Simulation summary

Within r2SCAN meta-GGA, AgZn2Al6 in C2/c is found to have a calculated Eg of 0.0 eV.
GdAgTe2 in P-421m was studied in r²SCAN+rVV10, where its heat of formation equals -1.1 eV/atom.
Within r2SCAN meta-GGA, CaMg6In4 in P-6m2 is found to have a minimum Mg–In interatomic distance of 2.88 Å and a minimum Ca–In interatomic distance of 3.63 Å.
Within r²SCAN with HSE06 band edges, a missing S atom in defect chalcopyrite ZnGa2S4 (under the most favorable growth conditions for the defect) (remark: further charges may be stable) is found to have a ΔEf(q = +2) with the Fermi energy at the VBM of -0.74 eV, a ΔEf(q = +1) with the Fermi energy at the VBM of 0.92 eV, a ΔEf(q = 0) with the Fermi energy at the VBM of 1.74 eV, a ΔEf(q = -1) with the Fermi energy at the VBM of 4.65 eV and a ΔEf(q = -2) with the Fermi energy at the VBM of 7.44 eV.
Interstitial Te in Sc2TeO6 in P42/mnm (under the most favorable growth conditions for the defect) was studied in r²SCAN with HSE06 band edges (remark: further charges may be stable), where its defect formation energy with EF halfway between the VBM and CBM equals 5.95 eV.
Within MS1, InAu2Bi in Pm is found to have a heat of formation of -0.2 eV/atom.
Within r2SCAN meta-GGA, Fe0.48Y0.19Co0.17Ga0.16 metallic glass (remark: a learned potential made the glass) is found to have a density (d) of 6.812 g/cm3 and a formation energy per atom (E_form) of -0.069 eV/atom.
Within r2SCAN meta-GGA, BaInAl in C2/m (remark: metallic, and in good metals electrons carry most of the heat) is found to have a ratio of bulk modulus to shear modulus of 1.29, a P-wave velocity VP of 3.79 km s⁻¹, a shear wave velocity of 2.34 km s⁻¹, a Debye velocity of 2.58 km s⁻¹, a TD of 248 K and a minimum lattice thermal conductivity of 0.49 W/(m·K).
La2YScBi4 in P2/m was studied in r²SCAN+rVV10, where its maximum ρλ over the transport axes equals 110 ×10⁻¹⁶ Ω m².
HgBe3S3Se in R3m (uniaxially strained by +2% along [11-20]) was studied in DD-r²SCANH, where its calculated Eg equals 2.7 eV.
Within r2SCAN meta-GGA, CuMg5O6 in C2/m (remark: without LO-TO splitting) is found to have a highest optical phonon frequency at Γ of 577 cm-1.
YCo4Al8 in I4/mmm was studied in r2SCAN meta-GGA, where its real part of the dielectric function at 633 nm equals 1.1 and its imaginary relative permittivity (2nk) at 633 nm equals 15.
C35H27N3O2 in C2 was studied in HSE06 hybrid DFT, where its calculated Eg equals 4.2 eV.
La3AlS6 in Cmc21 (300 K) was studied in r²SCAN+rVV10, where its median mean free path of heat-carrying phonons equals 83 nm, its median group velocity of heat-carrying phonons equals 2.3 km s⁻¹ and its thermal-conductivity-weighted median phonon lifetime equals 30 ps.
Ba2TaWO6 in Fm-3m was studied in r²SCAN+U shifted to the HSE06 gap, where its n∞ equals 2.50, its high-frequency dielectric constant ε∞ equals 6.26, its refractive index at 589 nm equals 3.38, its direct absorption onset at α = 1 μm⁻¹ equals 2.17 eV, its calculated offset of the absorption onset above the band gap equals 1.40 eV and its direct absorption onset at α = 10 μm⁻¹ equals 2.27 eV.
Within r²SCAN+rVV10, a cubic Al (111)/orthorhombic Cu2HgSiS4 (010) junction is found to have a minimum atom–atom distance between film and substrate of 2.44 Å and an interfacial dipole of -0.406 eV.